r²SCAN predicts that TiCrPtO6 (space group No. 102) has a bulk modulus of 248 GPa.

r2SCAN+U predicts that a substitutionally disordered alloy of YP0.75Cr0.25O4 (space group No. 141) has a mean nearest-neighbour Cr–O distance of 1.69 Å and a mean nearest-neighbour P–O distance of 1.54 Å.

r²SCAN gives Pd2La5As (space group No. 140) a La 5d partial density of states at the Fermi level per eV per La atom of 1.23, a La 4f partial density of states at the Fermi level per eV per La atom of 0.13, a Pd 4d partial density of states at the Fermi level per eV per Pd atom of 0.22, an As 4s partial density of states at the Fermi level per eV per As atom of 0.031 and an As 4p partial density of states at the Fermi level per eV per As atom of 0.15.

r2SCAN+rVV10 predicts that an AlB2-type YSi2(10-10)/cubic CaF2(111) stack has a shortest interatomic distance across the interface of 2.29 Å and an interfacial dipole of 1.07 eV.

r²SCAN gives KNaO2H2 (space group No. 140) an ab-plane effective electron mass of 0.47 m0 and an electron effective mass along c of 0.49 m0.

r2SCAN+rVV10 gives AuHgRbS2 (space group No. 13) a m_e* (9° from a*) of 0.38 m0, a conduction-band effective mass at 9° from the c axis of 0.49 m0 and an electron effective mass along [010] of 2.8 m0.

r²SCAN predicts that Al2Ni9Ti (space group No. 123) has a resistivity × MFP, worst axis of 23.4 ×10⁻¹⁶ Ω m² and a spin polarization of the current of -1 %.

r²SCAN gives Mo4AlN5 (space group No. 186) a computed bandgap of 0.0 eV.

r2SCAN+U gives Ba4CoRe2O12 (space group R-3m) a conduction-band effective mass of 2.30 m0.

r2SCAN+D3(BJ) predicts that C8H9NSe (space group P-1) (at 0.5 GPa) has an average volume per atom of 10 Å³ per atom.

r²SCAN predicts that RbHS (space group No. 11) (biaxially strained by +0.75% in the (010) plane) has a lowest q = 0 optical phonon frequency ν_opt (minus sign if imaginary) of 35.99 cm⁻¹, a one-third of the trace of the high-frequency dielectric tensor of 2.635 and a static refractive index n(0) averaged over directions of 1.623.

r2SCAN+rVV10 gives a-Te66Se26Ge8 (remark: a learned potential made the glass) a density ρ of 5.336 g/cc, a Young's modulus (Y) of 17.811 GPa, an average number of nearest neighbors per atom of 2.310, a mean bond length of 2.669 Å and an energy of formation from the elements of 0.053 eV atom⁻¹.

r²SCAN predicts that Pt14RhFe (space group No. 38) has a spontaneous magnetization of 0.45 T and a spin polarisation at the Fermi level of -4 %.

HSE predicts that Li4SiGeS6 (space group No. 8) (biaxially strained by +1.5% in the (001) plane) has an average volume per atom of 20 Å³ per atom.

HLE17 predicts that HfW2S5Te (space group No. 8) (remark: doubtful) has a conduction-band effective mass of 2.50 m0.

r²SCAN gives Mg2Ni3Ir (space group P63/mmc) a Fermi-level DOS including spin-orbit effects of 0.50 per eV per atom and a cohesive energy with SOC of 4.18 eV atom⁻¹.